Q: What does HSE06+D3 give for BTe (P6_3/mmc)?
A: The unit cell volume (8 atoms) is 156.0 Å³ and the volume per atom is 19.50 Å³.

Task: estimate the DFT-r2SCAN result for BaCaBiAsO6 (R3).
Answer: unit cell volume (hexagonal axes, Z = 3) 415.0 Å³